Compound; Space group; Method; Result
K3Mn2O8; R-3m; r2SCAN meta-GGA; "minimum Mn–O interatomic distance 1.61 Å; minimum K–O interatomic distance 2.71 Å"
Pb4Zr3TiO12; I4mm; r2SCAN meta-GGA; "minimum Ti–O interatomic distance 1.75 Å; minimum Zr–O interatomic distance 1.97 Å; minimum Pb–O interatomic distance 2.48 Å"